DFT results

Within r2SCAN+rVV10 with HSE06 band edges, P63/mmc BN(0001) on F-43m AlP(110) is found to have a valence band offset (film relative to the substrate) of -0.840 eV and a conduction band offset (film relative to the substrate) of 2.41 eV.

tetragonal HfO2(100)/InSe(0001) (P-6m2), fit 2 was studied in r2SCAN+rVV10 with HSE06 band edges, where its valence band offset (film relative to the substrate) equals -1.17 eV and its conduction band offset (film relative to the substrate) equals 4.03 eV.

F-43m ZnS(110) on F-43m GaN(110) was studied in r2SCAN+rVV10 with HSE06 band edges, where its valence band offset (film relative to the substrate) equals 0.343 eV and its conduction band offset (film relative to the substrate) equals 0.743 eV.

Within r2SCAN+rVV10 with HSE06 band edges, cuprite Cu2O(110)/orthorhombic BaMgF4(010) is found to have a valence band offset (film relative to the substrate) of 5.09 eV and a conduction band offset (film relative to the substrate) of -2.42 eV.

monoclinic TaON(100)/4H SiC(11-20) was studied in r2SCAN+rVV10 with HSE06 band edges, where its valence band offset (film relative to the substrate) equals -1.08 eV and its conduction band offset (film relative to the substrate) equals -1.15 eV.

Within r2SCAN+rVV10 with HSE06 band edges, orthorhombic BeSiN2(010)/hexagonal GaN(10-10) is found to have a valence band offset (film relative to the substrate) of -0.874 eV and a conduction band offset (film relative to the substrate) of 2.43 eV.

rhombohedral Sr3P2O8(0001)/rhombohedral In6WO12(0001) was studied in r2SCAN+rVV10 with HSE06 band edges, where its valence band offset (film relative to the substrate) equals 0.32 eV and its conduction band offset (film relative to the substrate) equals 4.14 eV.

cubic ZnAl2O4(110)/orthorhombic ZrGeTe4(010) was studied in r2SCAN+rVV10 with HSE06 band edges, where its valence band offset (film relative to the substrate) equals -2.82 eV and its conduction band offset (film relative to the substrate) equals 2.58 eV.

Within r2SCAN+rVV10 with HSE06 band edges, rhombohedral MnTiO3(0001)/rhombohedral Sb2Te3(0001) is found to have a valence band offset (film relative to the substrate) of -0.607 eV and a conduction band offset (film relative to the substrate) of 2.54 eV.

Within r2SCAN+rVV10 with HSE06 band edges, cubic LaAlO3(110)/tetragonal InGaSb2(100) [zincblende (110)] is found to have a valence band offset (film relative to the substrate) of -3.33 eV and a conduction band offset (film relative to the substrate) of 1.43 eV.

orthorhombic GeSe(100)/hexagonal GaS(0001) was studied in r2SCAN+rVV10 with HSE06 band edges, where its valence band offset (film relative to the substrate) equals 1.14 eV and its conduction band offset (film relative to the substrate) equals 0.192 eV.

Within HSE, F-43m BeTe(110) on F-43m GaAs(110) is found to have a valence band offset (film relative to the substrate) of -0.20 eV.

Within r2SCAN+rVV10 with HSE06 band edges, orthorhombic Si2N2O(110)/orthorhombic ScAlN2(010) [wurtzite (10-10)] is found to have a valence band offset (film relative to the substrate) of -0.35 eV and a conduction band offset (film relative to the substrate) of 2.09 eV.

P-3m1 Tm2O2S(0001) on Fm-3m HfO2(111) was studied in r2SCAN+rVV10 with HSE06 band edges (remark: 4f levels left out), where its valence band offset (film relative to the substrate) equals 0.78 eV and its conduction band offset (film relative to the substrate) equals -0.52 eV.

tetragonal CdZnTe2(100) [zincblende (110)]/chalcopyrite ZnSnSb2(110) was studied in r2SCAN+rVV10 with dielectric-dependent hybrid r2SCAN band edges (remark: not checked against measurements), where its valence band offset (film relative to the substrate) equals -0.89 eV and its conduction band offset (film relative to the substrate) equals 0.60 eV.

zircon-type GdVO4(100)/cubic CdTe(110) was studied in r2SCAN+rVV10 with HSE06 band edges (remark: 4f levels left out), where its valence band offset (film relative to the substrate) equals -3.18 eV and its conduction band offset (film relative to the substrate) equals -0.0136 eV.

orthorhombic SrGa2Te4(010)/trigonal Te(10-10) was studied in r2SCAN+rVV10 with HSE06 band edges, where its valence band offset (film relative to the substrate) equals 0.01 eV and its conduction band offset (film relative to the substrate) equals 0.44 eV.

rhombohedral RbErS2(0001)/cubic Ge(100), fit 2 was studied in r2SCAN+rVV10 with HSE06 band edges (remark: 4f levels left out), where its valence band offset (film relative to the substrate) equals -0.485 eV and its conduction band offset (film relative to the substrate) equals 2.01 eV.

cubic AlAs(110)/zinc-blende BeTe(110) was studied in HSE, where its valence band offset (film relative to the substrate) equals -0.30 eV.

Within r2SCAN+rVV10 with HSE06 band edges, delafossite CuCrO2(01-12)/tetragonal ZnSiAs2(101) is found to have a valence band offset (film relative to the substrate) of -1.20 eV and a conduction band offset (film relative to the substrate) of 0.362 eV.

Within r2SCAN+rVV10 with HSE06 band edges, cubic CdF2(111)/trigonal TiS2(0001), fit 2 is found to have a valence band offset (film relative to the substrate) of -3.01 eV and a conduction band offset (film relative to the substrate) of 1.60 eV.

Within r2SCAN+rVV10 with HSE06 band edges, monoclinic Cu2GeS3(010)/cubic CuCl(110) is found to have a valence band offset (film relative to the substrate) of 0.45 eV and a conduction band offset (film relative to the substrate) of -0.68 eV.

Within r2SCAN+rVV10 with HSE06 band edges, P2/c ScNbO4(110) on F-43m TiCoSb(110) is found to have a valence band offset (film relative to the substrate) of -3.45 eV and a conduction band offset (film relative to the substrate) of 0.29 eV.

emplectite BiCuS2(100)/α-Bi2Ti4O11(100) was studied in r2SCAN+rVV10 with HSE06 band edges, where its valence band offset (film relative to the substrate) equals 2.22 eV.

Within r2SCAN+rVV10 with HSE06 band edges, tetragonal AlGaAs2(001) [zincblende (100)]/cubic CuBr(100), fit 2 (remark: not checked against measurements) is found to have a valence band offset (film relative to the substrate) of 0.04 eV and a conduction band offset (film relative to the substrate) of -0.40 eV.

Ia-3 Gd2O3(110) on Pm-3m K3AuO(110) was studied in r2SCAN+rVV10 with HSE06 band edges (remark: 4f levels left out), where its valence band offset (film relative to the substrate) equals -0.90 eV and its conduction band offset (film relative to the substrate) equals 3.08 eV.

Within r2SCAN+rVV10 with HSE06 band edges, half-Heusler LiZnP(110)/orthorhombic SrGd2O4(001) (remark: 4f levels left out) is found to have a valence band offset (film relative to the substrate) of 2.42 eV and a conduction band offset (film relative to the substrate) of -0.817 eV.

cubic CdSe(110)/cubic HfO2(110) was studied in r2SCAN+rVV10 with HSE06 band edges, where its valence band offset (film relative to the substrate) equals 1.93 eV and its conduction band offset (film relative to the substrate) equals -2.11 eV.

spinel Mg2GeO4(111)/monoclinic NiPS3(001) was studied in r2SCAN+rVV10 with HSE06 band edges, where its valence band offset (film relative to the substrate) equals -4.23 eV and its conduction band offset (film relative to the substrate) equals -1.98 eV.

rhombohedral SnSb2Te4(0001)/orthorhombic BaGeO3(001) was studied in r2SCAN+rVV10 with HSE06 band edges, where its valence band offset (film relative to the substrate) equals 2.15 eV and its conduction band offset (film relative to the substrate) equals -3.13 eV.

cubic HfO2(111)/tetragonal ZrO2(101) was studied in r2SCAN+rVV10 with HSE06 band edges, where its valence band offset (film relative to the substrate) equals 0.70 eV and its conduction band offset (film relative to the substrate) equals 0.43 eV.

P4/nmm WO3(001) on I4/mmm CaO2(001) was studied in r2SCAN+rVV10 with HSE06 band edges, where its valence band offset (film relative to the substrate) equals -1.13 eV and its conduction band offset (film relative to the substrate) equals -4.57 eV.